Calculated properties

Compound  Space group  Method  Result
Rb₂RaBr₄  I-42d  r2SCAN+rVV10  unit-cell volume (28 atoms) 1014 Å³
magnesium arsenide  Pn-3m  PBE  conventional cell volume 240.1 Å³; number of atoms in the cell 10
YSbSe  P4/nmm  r2SCAN+rVV10  unit cell volume (Z = 2) 150.7 Å³
antifluorite Li2Se  Fm-3m  PW91  conventional cell volume (Z = 4) 224.3 Å³; volume per atom 18.69 Å³
Zr₄MnCu  I422  r2SCAN  cell volume V 235.6 Å³; number of formula units Z 2
ZrSi  Cmmm  PBEsol  cell volume 70.08 Å³; number of atoms in the cell 4
KLa₃In₂Te₃  P3m1  r2SCAN+rVV10  unit cell volume 309.7 Å³; number of formula units Z 1
SnWO₅  Pm  PBE  cell volume (7 atoms) 98.44 Å³
BeAl2GeO6  Pnma  r2SCAN  conventional cell volume 338.8 Å³; number of formula units Z 4; volume per atom 8.470 Å³
Hf₂ZrTiS₈  P2/m  MACE-MPA-0+D3(BJ) (machine-learned potential)  unit cell volume (12 atoms) 254.0 Å³; volume per atom 21.17 Å³
NaAcCr₂O₈  I-4m2  r2SCAN  conventional cell volume 369.1 Å³; number of atoms in the cell 24
MnFe₂  P-3m1  LDA  unit-cell volume (3 atoms) 29.34 Å³
wurtzite GaN  P63mc  PET-OMAD-S (machine-learned potential)  cell volume V (Z = 2) 45.52 Å³
ZrPtRuZn  F-43m  HSEsol  conventional cell volume 244.8 Å³; number of atoms in the cell 16
TiNbO₄  Cm  r2SCAN  unit cell volume (Z = 6) 402.1 Å³; volume per atom 11.17 Å³
Zr3CuAu5Al3  Imm2  EAM (force field)  volume of the conventional unit cell (24 atoms) 450.7 Å³